According to rev-vdW-DF2, trigonal Zn2PtCl8 (space group P-3, No. 147) has a net moment per formula unit of 0.00 μB.
At the r2SCAN+U level, monoclinic Pb3V4O3F19 (space group Cc, No. 9) shows a net moment per formula unit of 1.00 μB.
At the optB86b-vdW level, monoclinic Tilden's reagent (space group P21/c, No. 14) shows a net moment per formula unit of 0.00 μB.
At the r²SCAN level, orthorhombic Sr4CaPtIn2 (space group Fmmm, No. 69) shows a net moment per formula unit of 0.00 μB.
According to r²SCAN, TlInF6 (space group Pmn21) has a net moment per formula unit of 0.00 μB.
At the r²SCAN level, orthorhombic EuPdCd (space group Pnma, No. 62) shows a net moment per formula unit of 7.1 μB.
According to rVV10, schafarzikite (FeSb2O4) (remark: in its own antiferromagnetic order) has a net moment per formula unit of 0.00 μB.
At the r²SCAN level, tetragonal BaLaAgCuO4 (space group P4mm, No. 99) shows a net moment per formula unit of 0.00 μB.
According to r2SCAN+rVV10, orthorhombic RbGdMnTe3 (space group Cmcm, No. 63) has a net moment per formula unit of 0.00 μB.
At the r²SCAN level, Ba3PbN (space group P4/mmm) (remark: the magnetic order is undecided) shows a net moment per formula unit of 0.82 μB.
According to r²SCAN, VSe (space group P63/mmc) (remark: not the ground state) has a net moment per formula unit of 2.99 μB.
According to WC, tetragonal VZn8 (space group I4/mmm, No. 139) (remark: other calculations of this phase find no net moment) has a net moment per formula unit of 1.23 μB.
According to r²SCAN, orthorhombic Cs2NiGe2O6 (space group C2221, No. 20) (remark: another spin order may be lower) has a net moment per formula unit of 2.00 μB.
According to r²SCAN, triclinic LuIn17Al6O36 (space group P1, No. 1) has a net moment per formula unit of 0.00 μB.
According to HSE06, MgWO4 (space group F-43m) has a net moment per formula unit of 0.00 μB.
At the MS-PBEl level, Ca2RuNbO6 (space group C2/m) (remark: another spin order may be lower) shows a net moment per formula unit of 1.0 μB.
At the r²SCAN level, trigonal LiSr6Y2O9 (space group P-31m, No. 162) shows a net moment per formula unit of 0.00 μB.
According to r²SCAN, trigonal GaZrNbO6 (space group P321, No. 150) has a net moment per formula unit of 0.00 μB.
According to rVV10, trigonal Hf2SnV2Te10 (space group P-3m1, No. 164) (remark: another spin order may be lower) has a net moment per formula unit of 2.66 μB.
According to r2SCAN+rVV10, cubic BaAcTl2 (space group Fm-3m, No. 225) has a net moment per formula unit of 0.00 μB.
According to r2SCAN+U, LiTlNiF6 (space group P42nm) has a net moment per formula unit of 0.00 μB.
According to r²SCAN, Na2ZnP2O7 (space group P21/c) has a net moment per formula unit of 0.00 μB.
According to PBEsol, cubic VCu2Al (space group Fm-3m, No. 225) (remark: another spin order may be lower) has a net moment per formula unit of 1.31 μB.
According to r²SCAN, monoclinic NaGdZn6V16O48 (space group C2, No. 5) (remark: the magnetic order is undecided) has a net moment per formula unit of 7.00 μB.